Simulation summary

Si$_{42.86}$N$_{57.14}$ glass, substitutional F impurity at the N site / DFT-HSE06 (remark: this method failed its lab check in oxides; a learned potential made the glass; the carrier often lies away from the defect) / site-to-site standard deviation of the ε(+2/+1) transition level relative to the valence band maximum 0.71 eV / site-to-site standard deviation of the ε(+1/0) transition level relative to the valence band maximum 0.42 eV / site-to-site standard deviation of the ε(0/-1) transition level relative to the valence band maximum 0.59 eV